At the r2SCAN+U level, La11V4O26 [P-1] shows an elastic constant C24 of -7.0 GPa, an elastic constant C25 of -1.2 GPa, an elastic constant C26 of 1.2 GPa, an elastic constant C34 of -10.9 GPa, an elastic constant C35 of -1.7 GPa and an elastic constant C36 of 10.2 GPa.
At the r2SCAN0 level, rock-salt SrSe [Fm-3m] shows a shear modulus (isotropic average) of 30.9 GPa, a Young's modulus of a randomly oriented polycrystal of 75.9 GPa, an isotropic Poisson's ratio of 0.227, an elastic stiffness c11 of 107 GPa, an elastic stiffness c12 of 16.0 GPa and an elastic stiffness c13 of 16.0 GPa.
In experiments on KBr (Fm-3m), the shear modulus is 7.2 GPa (rocksalt), the Young's modulus is 27.4 GPa, the Poisson's ratio is 0.3 (rocksalt), the C11 is 34.6 GPa (adiabatic) and the C12 is 5.8 GPa (NaCl type, single crystal, 298 K, adiabatic). At the r2SCANh level, B1 potassium bromide shows a shear modulus (isotropic average) of 8.68 GPa, a Young's modulus of a randomly oriented polycrystal of 22.0 GPa, an isotropic Poisson's ratio of 0.268, an elastic stiffness c11 of 38.4 GPa, an elastic stiffness c12 of 4.6 GPa and an elastic stiffness c13 of 4.6 GPa.
At the r2SCAN level, Cu4BaAs2 [R-3m] shows a Ba 5p electron count per atom (filled states) of 6.0, a barium 5p band centre (filled states only, Fermi level at zero) of -13.96 eV, a Cu 3d electron count per atom (filled states) of 9.8, a copper 3d band centre (filled states only, Fermi level at zero) of -3.12 eV, an As 4s electron count per atom (filled states) of 1.7 and an arsenic 4s band centre (filled states only, Fermi level at zero) of -11.45 eV.